First-principles data

When rhombohedral Ag₃TaTe₃Se (space group R3m) (donors: 5, acceptors: 5, bias: 0.3) is calculated with Kwant, on bands from HSE06 with spin-orbit coupling (remark: or more, for an indirect gap, without phonons), the tunnelling resistance at zero bias is 5 log₁₀ of Ω cm².

When tetragonal Sr₂SbH (space group P4/mmm) (donors: 5, acceptors: 5, bias: 0.3, permittivity: 16.5) is calculated with Kwant, on bands from HSE06 with spin-orbit coupling (remark: or more, for an indirect gap, without phonons, with a chosen permittivity of 16.5), the tunnelling resistance at zero bias is 5 log₁₀ of Ω cm².